First-principles data

Bi1 Pb2 Se6 Ti1 (space group R3̄, #148) / r²SCAN / unit cell volume (hexagonal axes, Z = 3) 857.4 Å³
Mn1 Pt3 (space group P6₃/mmc, #194) / r²SCAN / unit cell volume (Z = 2) 120.4 Å³
P2 S6 Sn1 (space group R3, #146) / GGA-PBE / unit cell volume (hexagonal axes, Z = 3) 734.4 Å³ / volume per atom 27.20 Å³
Fe8 Nb3 Zr1 (space group P3̄m1, #164) / r²SCAN / cell volume V 336.0 Å³ / number of formula units Z 2
Al3 As3 Ga2 P2 (space group R3m, #160) / GFN1-xTB (tight binding) / unit cell volume (hexagonal axes, 30 atoms) 666.1 Å³
S1 Sr2 Te1 (space group R3̄m, #166) / HSE / unit cell volume (hexagonal axes) 386.7 Å³ / number of atoms in the cell 12
Hf1 O6 Sr2 Zr1 (space group Amm2, #38) / MACE-MPA-0 (machine-learned potential) / unit cell volume 291.1 Å³ / number of formula units Z 2
Co6 La1 Si4 (space group P6̄m2, #187) / r²SCAN / volume of the unit cell 138.9 Å³ / number of atoms in the cell 11
cubic perovskite sodium niobium oxide / MACE-MPA-0 (machine-learned potential) / volume of the unit cell (Z = 1) 64.40 Å³
La3 Mo1 O7 (space group Pmn2₁, #31) / r2SCAN+U / cell volume 656.0 Å³ / number of atoms in the cell 44
B2 Mg1 S4 (space group I4/m, #87) / LDA / unit cell volume 226.9 Å³ / number of atoms in the cell 14 / volume per atom 16.21 Å³
Cl6 Cs2 W1 Zr1 (space group P3̄m1, #164) / optB88-vdW / unit-cell volume 272.5 Å³ / number of atoms in the cell 10